{"formula": "melt-quenched amorphous La18.18O63.64Si18.18", "case": "electrons trapped by the film itself, mean over sites", "xc": "HSE06", "remark": "this method missed its lab check; a learned potential made the glass", "vertical level above valence band (charge -1 to 0) [eV]": 3.81, "vertical level below conduction band (charge -1 to 0) [eV]": 2.03, "vertical level above valence band (charge -2 to -1) [eV]": 2.64, "vertical level below conduction band (charge -2 to -1) [eV]": 3.19}
{"formula": "Mg3ZrIr4", "sg": "#229", "xc": "LDA", "density of states within about 0.2 eV of the Fermi level [states/eV per atom]": 0.312}